According to r2SCAN, Ru₃Ir (No. 194) has an interband ε2 at 0.5 eV of 45, an interband ε2 at 0.75 eV of 39, an interband ε2 at 1 eV of 38, an interband ε2 at 1.25 eV of 35, an interband ε2 at 1.5 eV of 40 and an interband ε2 at 2 eV of 48.
At the r2SCAN level, K₃Na₂AgF₉ (No. 12) shows a 3p-projected electron count per K site in the occupied bands of 6.0, a mean energy of the filled potassium 3p states measured from the Fermi level of -10.46 eV, a 4d-projected electron count per Ag site in the occupied bands of 8.7, a mean energy of the filled silver 4d states measured from the Fermi level of -5.02 eV, a 2p-projected electron count per F site in the occupied bands of 5.7 and a mean energy of the filled fluorine 2p states measured from the Fermi level of -2.08 eV.
According to r2SCAN, Co₂Ir (100) (No. 8) (a half layer of Ir termination above Co and Ir) has a workfunction of 4.92 eV.
At the r2SCAN+U shifted to the HSE06 gap level, NiCr₃(SO₄)₆ (No. 146) shows a static refractive index n(0) of 2.34, a high-frequency dielectric constant of 5.48, a refractive index n (λ = 589 nm) of 1.38, a long-wavelength refractive-index anisotropy of 0.366, a Δn at 589 nm of 0.250 and an energy at which direct absorption first reaches 1 per micrometre of 1.07 eV.
At the r2SCAN+rVV10 level, Ge4TeSe3 (Pmn21) shows a VB1–VB2 splitting of 0.01 eV.
At the r2SCAN level, RbRhF₆ (No. 148) shows a Weiss temperature of -9.2 K.
At the r2SCAN with spin–orbit coupling level, Sn₇GeO₁₆ (No. 71) shows a 900 K conductivity-to-relaxation-time ratio (undoped) of 0.00011 ×10¹⁸ per Ω m s.
According to r2SCAN, Ba₂IrPtIn₄ (No. 38) (+2% strain along [010], no Poisson relaxation) has a mean distance to the closest neighbouring atom of 2.895 Å, a shortest bond length from Ba to its first coordination sphere of 3.128 Å and a longest Ba bond length in the first coordination shell of 3.787 Å.